Computed values

GeScTi (P4/nmm, no. 129); r2SCAN; largest spin magnetic moment in an atom-centered sphere 0.68 μB
AsFeSb (P2_1/c, no. 14); r2SCAN; largest spin magnetic moment in an atom-centered sphere 1.98 μB; min E(other magnetic orders) − min E(altermagnetic orders) -18 meV per magnetic atom
Hf4CoGa (P4/mcc); r2SCAN; largest spin magnetic moment in an atom-centered sphere 0.16 μB
BiCaLa2O6 (R3, no. 146); r2SCAN; largest spin magnetic moment in an atom-centered sphere 0.17 μB
Cu3Ti3NbO12 (R-3); r2SCAN; largest spin magnetic moment in an atom-centered sphere 0.63 μB